We ran LDA on A15 SnV3 and found that its spin moment of V is 0.00 μB.
As measured, VOCl (Pmmn) has an ordered moment of 1.48 μB (orthorhombic, for V, 4 K). When VOCl (vanadium(III) oxide chloride) (space group Pmmn, No. 59) is calculated with r2SCAN+D4, the spin moment of V is 1.48 μB.